Computed values

| Compound | Space group | System | Functional | Remark | Result | experiment |
|---|---|---|---|---|---|---|
| La4Sb2PSe | P2/m, No. 10 | - | r2SCAN+rVV10 | - | enthalpy of formation -1.79 eV per atom | - |
| SnCdK2S4 | C2, No. 5 | - | r2SCAN+D3(BJ) | - | calculated direct gap Eg,dir 2.428 eV | - |
| zinc oxide (ZnO) | - | Ga–Na defect pair (Ga(Zn)–Na(Zn)) | HSE06 | - | net spin moment at charge 0 0 μB | - |
| Sn2SrBaSe4 | P2/m, No. 10 | Ag-for-Sn substitution (site 1 of 2), site fraction 1/8 | PET-OMat-S (machine-learned potential) | - | ΔE_sub 0.71 eV | - |
| macedonite (PTO) | - | - | HSE06 | - | unit-cell edge length a 3.808 Å; lattice parameter c 4.687 Å | a = 3.896 Å (perovskite cell, c/a 1.063) |
| SrZnCoF6 | P-31c | - | r2SCAN+U | - | elastic modulus c11 116 GPa; elastic modulus c12 66.9 GPa; elastic modulus c13 60.5 GPa; elastic modulus c33 84.0 GPa; elastic modulus c44 38.8 GPa; elastic modulus c15 12.3 GPa | - |
| Sr4PbCl10 | I4/m | - | r2SCAN+rVV10 | - | mean atomic volume 28.0 Å3/atom | - |
| Pu3ScNa4Se8 | R-3m, No. 166 | - | r2SCAN+rVV10 | - | total magnetic moment per atom 0.94 μB/atom | - |
| Y3Cu3Sb4 | I-43d | Sb vacancy | r2SCAN with HSE06 band edges | - | unpaired electron count at charge +1 0.00; unpaired electron count at charge 0 1; unpaired electron count at charge -1 0.00 | - |
| Au2KCs3As2 | Pm, No. 6 | - | r2SCAN+rVV10 | - | electron effective mass 0.41 m_0 | - |
| HfNbFe3Cu | R3m | - | r²SCAN | - | ρ_calc 10.00 g/cm^3; signed distance to the hull of all other phases (positive above) 81 meV per atom; E_coh per atom 5.17 eV per atom; density of states at the Fermi level 0.69 per eV per atom | - |
| La4N2Se3 | C2/c, No. 15 | native Se interstitial, under the most favorable growth conditions for the defect | r2SCAN+rVV10 with HSE06 band edges | - | formation energy in the +2 charge state with the Fermi level at the valence band maximum 1.77 eV; formation energy in the +1 charge state with the Fermi level at the valence band maximum 3.00 eV; formation energy in the 0 charge state with the Fermi level at the valence band maximum 3.33 eV; formation energy in the -1 charge state with the Fermi level at the valence band maximum 5.23 eV; formation energy in the -2 charge state with the Fermi level at the valence band maximum 6.65 eV | - |
| AgPd3Mg6 | P21/m, No. 11 | - | r²SCAN | - | density of states at the Fermi energy 0.32 per eV per atom | - |
| Pb2Si2CGe3 | Cmm2, No. 35 | - | PET-OMAD-S (machine-learned potential) | without LO-TO splitting | highest-frequency Γ mode without LO–TO splitting 834 cm-1 | - |
| cesium magnesium hexacyanoferrate(II) (Cs2MgFe(CN)6) | Fm-3m, No. 225 | - | r²SCAN | - | bulk modulus B 55 GPa | - |
| Ga4Sr3O9 | P-1, No. 2 | valence-band holes | r2SCAN+SOC | The holes are so heavy that they may hop rather than move in bands, which the calculation assumes | thermopower S with 1e+18 carriers/cm³ at 600 K 785 uV/K; thermopower S with 1e+19 carriers/cm³ at 600 K 587 uV/K; thermopower S with 1e+20 carriers/cm³ at 600 K 389 uV/K; thermopower S with 1e+21 carriers/cm³ at 600 K 194 uV/K | - |
| Fe3Rb5O6 | I-42d, No. 122 | - | r2SCAN+U | - | valence-band hole effective mass within the ab plane 14 m_0; c-axis hole mass mh,c 5.8 m_0 | - |
| BiTlO4 | P21/c, No. 14 | - | r²SCAN | - | calculated Eg (direct) 0.33 eV | - |
| C26H20O4 | P-1, No. 2 | - | r2SCAN+rVV10 | - | carbon 2p occupation number per atom 2.8; mean energy of the filled carbon 2p states measured from the valence band edge -4.56 eV; hydrogen 1s occupation number per atom 0.7; mean energy of the filled hydrogen 1s states measured from the valence band edge -5.60 eV; oxygen 2p occupation number per atom 4.3; mean energy of the filled oxygen 2p states measured from the valence band edge -5.25 eV | - |
| Sn3ZrLa4 | I4/mcm, No. 140 | - | r²SCAN | - | bandgap calculated with spin–orbit coupling (SOC) 0.00 eV | - |
| Au4CuCa | C2/m, No. 12 | - | r²SCAN | - | calcium 3d density of states at the Fermi energy per eV per calcium atom 0.25; copper 3d density of states at the Fermi energy per eV per copper atom 0.11; gold 5d density of states at the Fermi energy per eV per gold atom 0.053 | - |
| Ag2CuCa3 | P4/mmm, No. 123 | - | PET-MAD-S 1.6 (machine-learned potential) | - | lowest Γ-point phonon frequency excluding acoustic modes (imaginary reported as negative) 61.25 cm-1 | - |
| AlFe2Y2 | P4/mbm, No. 127 | - | r²SCAN | - | yttrium 4d occupation number per atom 2.2; band center ε_4d − EF of occupied Y states -1.95 eV; iron 3d occupation number per atom 6.8; band center ε_3d − EF of occupied Fe states -2.39 eV; aluminum 3p occupation number per atom 2.5; band center ε_3p − EF of occupied Al states -2.20 eV | - |
| SrCaNI | R-3m | - | HSE06 | - | calculated Eg 3.11 eV | - |